1. rhombohedral Ti2V2Mo3 [R-3m, #166]: r2SCAN meta-GGA unit cell volume (hexagonal axes) 321.3 Å³, number of atoms in the cell 21
2. triclinic Al23AsO36 [P1, #1]: r2SCAN+rVV10 unit cell volume (Z = 1) 516.6 Å³
3. Na3PS4 [I-43m]: DFT (PBEsol) unit cell volume (16 atoms) 332.3 Å³, volume per atom 20.77 Å³
4. LiNiC2O6 [R-3]: PET-OMat-S (machine-learned potential) unit cell volume (hexagonal axes, Z = 3) 288.6 Å³, volume per atom 9.620 Å³
5. triclinic Na3LiRuO5 [P-1, #2]: r2SCAN meta-GGA unit cell volume 220.6 Å³, number of atoms in the cell 20
6. orthorhombic BaY2S4 [Pnma, #62]: HSEsol unit cell volume 697.8 Å³, number of formula units Z 4, volume per atom 24.92 Å³
7. tetragonal PtAgIn4 [P4/mmm, #123]: DFT (PBE) unit cell volume 145.8 Å³, number of formula units Z 1, volume per atom 24.29 Å³
8. orthorhombic BPS4 (boron thiophosphate) [I222, #23]: r2SCAN+rVV10 unit cell volume (Z = 2) 260.4 Å³
9. NdOI [P4/nmm]: r2SCAN+D3(BJ) unit cell volume (6 atoms) 150.0 Å³
10. tetragonal RbSn2Br5 [I4/mcm, #140]: BEEF-vdW unit cell volume (32 atoms) 1170 Å³, volume per atom 36.57 Å³
11. tetragonal Fe6CoSi [P4/mmm, #123]: SevenNet-0 (machine-learned potential) unit cell volume (Z = 1) 90.40 Å³
12. monoclinic ordered ZnAl0.5In0.5NO [Pc, #7]: MACE-MPA-0 (machine-learned potential) unit cell volume (16 atoms) 204.0 Å³
13. tetragonal MnPtAl2 [P4/mmm, #123]: r2SCAN meta-GGA unit cell volume 55.88 Å³, number of formula units Z 1
14. rhombohedral Li4Au2GePb [R3m, #160]: PET-OMAD-S (machine-learned potential) unit cell volume (hexagonal axes, 24 atoms) 389.8 Å³, volume per atom 16.24 Å³
15. Sm6O6TeS2 [P-31m]: DFT (PBEsol) unit cell volume 268.4 Å³, number of atoms in the cell 15, volume per atom 17.89 Å³
16. orthorhombic MgCd2Sc6Zn3 [Cmmm, #65]: DFT (PBEsol) unit cell volume (Z = 2) 473.2 Å³
17. hcp elemental cadmium: r2SCAN meta-GGA unit cell volume 43.98 Å³, number of atoms in the cell 2, volume per atom 21.99 Å³
18. CoAu7 [Fm-3m]: EAM (force field) (remark: not the ground state) unit cell volume 520.0 Å³, number of atoms in the cell 32
19. CsCl-type CsI [Pm-3m]: PET-MAD-S 1.6 (machine-learned potential) unit cell volume (Z = 1) 97.34 Å³
20. tetragonal NbWAl6 [P4/mmm, #123]: r2SCAN meta-GGA unit cell volume 122.5 Å³, number of formula units Z 1
21. TiF2 [R3m]: r2SCAN+D3(BJ) unit cell volume (hexagonal axes) 102.3 Å³, number of formula units Z 3, volume per atom 11.37 Å³
22. tetragonal YSc2InN4 [P4/mmm, #123]: MACE-MPA-0 (machine-learned potential) unit cell volume (Z = 1) 101.8 Å³
23. caesium silver antimony chloride double perovskite: r2SCAN+D3 unit cell volume (40 atoms) 1205 Å³
24. monoclinic YAg2SbS4 [P2/m, #10]: r2SCAN meta-GGA unit cell volume (8 atoms) 171.0 Å³
25. cubic TiCo [Pm-3m, #221]: MACE-MPA-0 (machine-learned potential) unit cell volume 26.54 Å³, number of atoms in the cell 2
26. cubic Li4H3I [Pm-3m, #221]: vdW-DF-cx unit cell volume 131.8 Å³, number of atoms in the cell 8, volume per atom 16.47 Å³
27. InSnSiSb [P1]: r2SCAN+rVV10 unit cell volume (80 atoms) 2476 Å³
28. tetragonal ordered HgS0.5Se0.25Te0.25 [P-4m2, #115]: revTPSS unit cell volume (8 atoms) 236.6 Å³
29. monoclinic MgZn4Se4Te [Cm, #8]: HSE06 hybrid DFT unit cell volume 498.3 Å³, number of formula units Z 2
30. cubic CsKSiH6 [F-43m, #216]: HSE06 hybrid DFT unit cell volume (Z = 4) 562.5 Å³
31. cubic Tl2Ta2O7 [Fd-3m, #227]: r2SCAN meta-GGA unit cell volume 1199 Å³, number of formula units Z 8
32. tetragonal In2GaAlAs4 [I-4, #82]: r2SCAN+rVV10 unit cell volume 402.7 Å³, number of formula units Z 2, volume per atom 25.17 Å³